DFT results

DFT-r2SCAN gives SnCo2Zr (space group I4/mmm) a cell volume (8 atoms) of 122.7 Å³.

DFT-HSE06 gives Sn3SiGe4 (space group Amm2) a cell volume of 430.4 Å³ and a number of formula units Z of 2.

DFT-r2SCAN gives WNiPt (space group Pmmn) a cell volume of 164.8 Å³, a number of formula units Z of 4 and a volume per atom of 13.73 Å³.

PBE+U gives Mn4CdSr3O8 (space group Pmmm) a cell volume of 228.6 Å³ and a number of atoms in the cell of 16.

HISS predicts that Al3MnNiPtZr3 (space group P-6) has a cell volume of 146.9 Å³, a number of atoms in the cell of 9 and a volume per atom of 16.32 Å³.

r2SCAN+rVV10 gives MgCdSb4 (space group P21) a cell volume of 426.0 Å³ and a number of formula units Z of 2.

DFT-r2SCAN gives WFe6Ir (space group P4/mmm) a cell volume of 100.8 Å³ and a number of formula units Z of 1.

PET-OMat-S+D3(BJ) (machine-learned potential) gives Hg4SSeTe2 (space group Ama2) a cell volume of 1001 Å³ and a number of formula units Z of 4.

DFT-r2SCAN predicts that V4Mn2CoSi (space group R-3m) has a cell volume (hexagonal axes, 24 atoms) of 312.7 Å³ and a volume per atom of 13.03 Å³.

r2SCAN+SOC gives Ta2WGe2 (space group P4/mbm) a cell volume (10 atoms) of 160.4 Å³.

DFT-HSE06 gives Ta2LuYO8 (space group C2) a cell volume (24 atoms) of 289.3 Å³.

r2SCAN+rVV10 gives GaCsS2 (space group R-3m) a cell volume (hexagonal axes, 12 atoms) of 282.5 Å³.